We ran GGA-PBEsol on V2MnSi (Fm-3m) and found that its magnetic moment per formula unit is 0.10 μB. When Mn<sub>2</sub>PdF<sub>6</sub> (P-31m) is calculated with r²SCAN, the magnetic moment per formula unit is 8.00 μB.